Computed values

Crystal & Space group & Case & Theory & Remark & Result \\
\hline
EuRh$_2$P$_2$ & I4/mmm & (103) surface, top layer Rh, then P & DFT (r2SCAN) & - & moment within spheres of topmost atoms (Eu) 6.76 μB \\
YCoGe & Pnma & (101) surface, top layer YGe, then Y & DFT (r2SCAN) & - & moment within spheres of topmost atoms (Co) 1.30 μB \\
β-manganese dioxide & - & (100) surface, top layer O, then Mn & r²SCAN+U & - & moment within spheres of topmost atoms (Mn) 2.55 μB \\
Cr5Se8 & C2/m & (100) surface, ending in half a plane of Cr over Se & DFT (r2SCAN) & - & moment within spheres of topmost atoms (Cr) 2.99 μB \\
Tb$_3$MnB$_7$ & Cmcm & (100) surface, top layer Tb$_3$MnB$_7$, then Tb$_3$MnB$_7$ & DFT (r2SCAN) & 4f moments left out & moment within spheres of topmost atoms (Mn) 2.97 μB \\
CaMoSiO5 & C2/c & (110) surface, ending in O over CaSiO & r²SCAN+U & - & moment within spheres of topmost atoms (Mo) 1.02 μB \\
Zn2GaCr3Te8 & R-3m & (10-11) surface, ending in half a plane of Cr over Zn & r²SCAN+rVV10 & - & moment within spheres of topmost atoms (Cr) 3.80 μB \\
MnNi4Ga3 & R-3m & (10-11) surface, ending in half a plane of Ga over Ni, Ga, Ni and Mn & DFT (r2SCAN) & - & moment within spheres of topmost atoms (Ni) 0.52 μB; moment within spheres of topmost atoms (Mn) 3.67 μB \\
BaMn(CO$_3$)$_2$ (barium manganese carbonate) & R$\bar{3}$ & (01$\bar{1}$2) surface, top layer O, then C, O, O and BaMn & r²SCAN+U & - & moment within spheres of topmost atoms (Mn) 4.19 μB \\
BiNiO$_3$ (bismuth nickelate) & P2$_1$/m & (121) surface, top layer 3 O, then O & r²SCAN+U & - & moment within spheres of topmost atoms (Ni) 1.62 μB \\
Ruddlesden-Popper dicalcium manganate & I4$_1$/acd & (001) surface, top layer O, then Ca & r²SCAN+U & - & moment within spheres of topmost atoms (Mn) 2.51 μB \\
KU$_2$Se$_6$ & Immm & (001) surface, top layer half a layer of K, then 2 Se & r²SCAN+rVV10 & - & moment within spheres of topmost atoms (U) 1.99 μB \\